DFT results

PbVS3 (Cmc21) (spins alternating (100) planes) was studied in DFT-LDA (remark: doubtful: it includes the strain energy of another functional's geometry), where its energy relative to the ferromagnetic start equals -4.90 meV per V atom.